Simulation summary

Q: What does r2SCAN+rVV10 and r2SCAN give for tetragonal PdBa$_{4}$P$_{2}$ (I$\bar{4}$2d)?
A: The mean longitudinal polar phonon is 23 meV.

Task: estimate the DFT (r2SCAN) result for orthorhombic Al$_{2}$CaSiN$_{4}$ (Pmn2$_{1}$).
Answer: static dielectric constant 9

Q: What does DFT (r2SCAN) give for orthorhombic PtPdY$_{2}$ (Pmn2$_{1}$)?
A: The formation energy is -1.1 eV/atom.

Task: estimate the hybrid DFT (HSE06) result for triclinic UPbTl$_{2}$Br$_{8}$ (P$\bar{1}$).
Answer: theoretical least direct gap 2.68 eV

Task: estimate the r2SCAN+rVV10 result for monoclinic PuMgCl$_{6}$ (C2/m).
Answer: volume 26 Å³/atom

Task: estimate the r2SCAN+rVV10 result for monoclinic VMn$_{2}$S$_{6}$ (C2/m).
Answer: rms displacement along one axis at 0 K (Mn) 0.042 Å, rms displacement along one axis at 0 K (V) 0.052 Å and rms displacement along one axis at 0 K (S) 0.050 Å

Q: What does DFT (r2SCAN) give for cubic PbPdGe (P2$_{1}$3)?
A: The net magnetic moment is 0.0 μB/atom.

Task: estimate the hybrid DFT (HSE06) result for Na9Ta2VTe12 (P3m1) (remark: doubtful: the cell and its end members may not have kept one structure).
Answer: energy of mixing from Na3VTe4 and Na3TaTe4 in the I-43m structure 0.711 meV/atom

Q: What does DFT (r2SCAN) give for trigonal Pr$_{2}$O$_{2}$S (P$\bar{3}$m1)?
A: The highest polar longitudinal frequency is 527 cm-1.

Task: estimate the r2SCAN+rVV10 result for monoclinic C$_{5}$H$_{5}$ClN$_{2}$ (P2$_{1}$/c).
Answer: electron density of states mass 14 m_e, effective density of conduction states at 300 K 1.3e+21 per cm³, distance to the next conduction band 0.00 eV, hole mass 4.5 m_e, hole density of states mass 6.9 m_e and effective density of valence states at 300 K 4.6e+20 per cm³

Task: estimate the DFT (r2SCAN) result for NaTl-type ZnLi (Fd$\bar{3}$m).
Answer: reflectance (450 nm) 76 %, reflectance (550 nm) 90 %, reflectance (633 nm) 92 % and reflectance (650 nm) 92 %

Q: What does DFT (r2SCAN) give for monoclinic Cd$_{3}$As$_{2}$O$_{8}$ (P2$_{1}$/c)?
A: The r2SCAN gap without the coupling is 2.39 eV.